According to PET-OMat-S (machine-learned potential), ordered In0.2Al0.8As0.8Sb0.2 (I-4m2, No. 119) has a Hill-averaged shear modulus GH of 33.00 GPa, an aggregate Young's modulus Y (VRH) of 83.42 GPa, an elastic modulus C11 of 109.8 GPa, an elastic modulus C12 of 23.43 GPa, an elastic modulus C13 of 44.05 GPa and an elastic modulus C33 of 87.47 GPa.

At the PET-OMat-S (machine-learned potential) level, ordered AlP0.4As0.2Sb0.4 (R3m, No. 160) shows a Hill-averaged shear modulus GH of 34.46 GPa, an aggregate Young's modulus Y (VRH) of 87.12 GPa, an elastic modulus C11 of 109.7 GPa, an elastic modulus C12 of 36.57 GPa, an elastic modulus C13 of 33.50 GPa and an elastic modulus C33 of 127.9 GPa.

At the PET-MAD-S 1.6 (machine-learned potential) level, Ti2Ga3N5 (Imm2, No. 44) shows a Hill-averaged shear modulus GH of 88.70 GPa, an aggregate Young's modulus Y (VRH) of 229.2 GPa, a Poisson's ratio (Voigt–Reuss–Hill average) of 0.292, a polycrystalline longitudinal sound velocity of 7.544 km s⁻¹, a shear sound speed (polycrystalline) of 4.089 km s⁻¹ and a Debye characteristic temperature from elastic data of 597.8 K.

According to PET-OMat-S+D3(BJ) (machine-learned potential), Cd4Se2STe (Pm) has a Hill-averaged shear modulus GH of 12.85 GPa, an aggregate Young's modulus Y (VRH) of 35.42 GPa, a highest zone-center phonon frequency of the computed cell of 256.4 cm-1, an energy of mixing ΔE_mix (reference states: Cd4Se3Te and Cd4S3Te, both in space group Pm) of 4.763 meV/atom, a Poisson's ratio (Voigt–Reuss–Hill average) of 0.378 and a polycrystalline longitudinal sound velocity of 3.466 km s⁻¹.

At the r2SCAN meta-GGA level, BaRa2Sc3Si3H3 (R3, No. 146) shows a Hill-averaged shear modulus GH of 18.89 GPa, an aggregate Young's modulus Y (VRH) of 48.65 GPa, an elastic modulus C11 of 81.11 GPa, an elastic modulus C12 of 46.36 GPa and an elastic modulus C13 of 24.80 GPa.

According to PET-OMAD-S (machine-learned potential), Nb3VAu2 (P-1, No. 2) has a Hill-averaged shear modulus GH of 45.05 GPa, an aggregate Young's modulus Y (VRH) of 124.5 GPa, a highest zone-center phonon frequency of the computed cell of 239.8 cm-1, an energy relative to the Amm2 ordering of 0.320 meV/atom, a Poisson's ratio (Voigt–Reuss–Hill average) of 0.382 and a polycrystalline longitudinal sound velocity of 4.401 km s⁻¹.

At the PET-OMat-S (machine-learned potential) level, Fe4PtPd3 (P4/mmm) shows a Hill-averaged shear modulus GH of 78.40 GPa, an aggregate Young's modulus Y (VRH) of 200.4 GPa, an elastic modulus C11 of 280.9 GPa, an elastic modulus C12 of 36.09 GPa, an elastic modulus C13 of 121.0 GPa and an elastic modulus C33 of 246.8 GPa.

At the MACE-MPA-0 (machine-learned potential) level, ordered Ta3Al0.5Ga0.5 (Pm-3, No. 200) shows a Hill-averaged shear modulus GH of 75.26 GPa, an aggregate Young's modulus Y (VRH) of 190.0 GPa, an elastic modulus C11 of 258.0 GPa, an elastic modulus C12 of 70.98 GPa, an elastic modulus C44 of 65.07 GPa and a Poisson's ratio (Voigt–Reuss–Hill average) of 0.262.